DFT results

According to DFT-r2SCAN, Ti4Nb5In2 (space group C2/m) has a worst-axis resistivity scaling figure of merit ρ0 × λ of 29.6 ×10⁻¹⁶ Ω m².
According to DFT-r2SCAN, Ti6VGa (space group Amm2) has a worst-axis resistivity scaling figure of merit ρ0 × λ of 46.0 ×10⁻¹⁶ Ω m².